Task: estimate the r2SCAN meta-GGA result for Co1 Zn4 (space group #139).
Answer: energy above hull 88 meV/atom, cohesive energy 2.10 eV/atom, states at Fermi level 0.23 per eV per atom, unenhanced Sommerfeld coefficient 2.70 mJ/(mol K²) and density 8.05 g/cm³

Task: estimate the r2SCAN meta-GGA result for Ag5 Bi1 Pd6 (space group #65).
Answer: energy above hull 13 meV/atom, cohesive energy 3.56 eV/atom, states at Fermi level 0.30 per eV per atom, unenhanced Sommerfeld coefficient 8.6 mJ/(mol K²), density 11.54 g/cm³ and formation energy with spin-orbit coupling -0.107 eV/atom

Task: estimate the r²SCAN+rVV10 result for Mn1 Nb1 Te2 (space group #64).
Answer: energy above hull 90 meV/atom, cohesive energy 4.26 eV/atom, states at Fermi level 0.25 per eV per atom, unenhanced Sommerfeld coefficient 2.36 mJ/(mol K²), density 6.77 g/cm³ and formation energy with spin-orbit coupling -0.443 eV/atom

Task: estimate the r2SCAN meta-GGA result for Ba1 Ca2 O3 (space group #164).
Answer: vibrational entropy (50 K) 10.8 J/(mol K), vibrational entropy (100 K) 40.8 J/(mol K), vibrational entropy (200 K) 105.0 J/(mol K), vibrational entropy (298 K) 154.8 J/(mol K), vibrational entropy (600 K) 252.6 J/(mol K) and vibrational entropy (1000 K) 327.6 J/(mol K)

Task: estimate the r2SCAN meta-GGA result for Hf1 Nb1 Sn1 Ti1 (space group #99).
Answer: energy above hull 55 meV/atom, cohesive energy 5.46 eV/atom, states at Fermi level 0.64 per eV per atom, unenhanced Sommerfeld coefficient 6.00 mJ/(mol K²), density 9.32 g/cm³ and formation energy with spin-orbit coupling -0.278 eV/atom

Task: estimate the r²SCAN+rVV10 result for La1 Se6 Y4 (space group #63).
Answer: energy above hull 14 meV/atom, cohesive energy 5.62 eV/atom, states at Fermi level 0.33 per eV per atom, unenhanced Sommerfeld coefficient 8.6 mJ/(mol K²) and density 5.75 g/cm³

Task: estimate the PBEsol+DMFT result for Fe1 P2 W1 (space group #194).
Answer: electronic heat capacity coefficient γ 7.360 mJ/(mol K²)

Q: What does r2SCAN meta-GGA give for Ca3 Fe2 Ni4 (space group #12)?
A: The energy above hull is 87 meV/atom, the cohesive energy is 3.82 eV/atom, the states at Fermi level is 0.61 per eV per atom, the unenhanced Sommerfeld coefficient is 13.05 mJ/(mol K²) and the density is 4.77 g/cm³.

Task: estimate the r2SCAN meta-GGA result for C1 Sc2 Zn1 Zr1 (space group #123).
Answer: energy above hull 65 meV/atom, cohesive energy 5.09 eV/atom, states at Fermi level 0.42 per eV per atom, unenhanced Sommerfeld coefficient 4.90 mJ/(mol K²) and density 4.75 g/cm³

Task: estimate the r2SCAN meta-GGA result for La1 Sc5 Zn6 (space group #71).
Answer: energy above hull 52 meV/atom, cohesive energy 3.08 eV/atom, states at Fermi level 0.87 per eV per atom, unenhanced Sommerfeld coefficient 24.7 mJ/(mol K²) and density 5.29 g/cm³

Q: What does r2SCAN meta-GGA give for AuAl₂ with Pd substituted for 1 of the 7 Au atoms and Bi for 7 of the 14 Al atoms (remark: it fails the test of stability)?
A: The volume change on forming from the elements is 2.18 %, the heat of formation is -0.1989 eV/atom and the energy above competing phases is 0.1213 eV/atom.

Q: What does r2SCAN meta-GGA give for Al1 Cu2 Ni1 (space group #123)?
A: The energy above hull is 52 meV/atom, the cohesive energy is 4.29 eV/atom, the states at Fermi level is 0.50 per eV per atom, the unenhanced Sommerfeld coefficient is 4.68 mJ/(mol K²) and the density is 7.60 g/cm³.